crystal  space group  method  remark  result
Ag₂HgBr₂I₂  P1  GFN1-xTB (tight binding)  -  cell volume (Z = 1) 247.3 Å³; volume per atom 35.33 Å³
Pb₇SnTe₈  Fm3̄m  r2SCAN meta-GGA  -  volume of the unit cell (64 atoms) 2214 Å³
Pb₂SiC  P3m1  optPBE-vdW  -  conventional cell volume 176.5 Å³; number of atoms in the cell 8; volume per atom 22.06 Å³
tetragonal PbTiO₃  -  GGA-PBE  doubtful  unit cell volume 70.47 Å³; number of atoms in the cell 5
Rb₂ZrClBr₅  I4mm  vdW-DF  -  conventional cell volume (18 atoms) 656.8 Å³
BaPtS₂  Cmcm  r²SCAN+rVV10  -  cell volume 407.0 Å³; number of formula units Z 4
IrAsTe  Pca2₁  GGA-PBEsol  -  unit cell volume (12 atoms) 234.7 Å³
CuInSe₂  R3m  GGA-PBE  -  unit cell volume (hexagonal axes, Z = 3) 305.2 Å³
ordered MgS₀.₅Se₀.₅  I4̄2d  GGA-PBEsol  -  cell volume (16 atoms) 388.3 Å³
MgPdF₆  R3̄  r2SCAN meta-GGA  -  volume of the unit cell (hexagonal axes, Z = 3) 288.0 Å³
HfNbTa₂Mo₄  P4/mmm  r2SCAN meta-GGA  -  unit cell volume 135.8 Å³; number of atoms in the cell 8
TlPbMn2SeBr5  P21/m  r²SCAN+U+rVV10  -  unit cell volume 553.2 Å³; number of atoms in the cell 20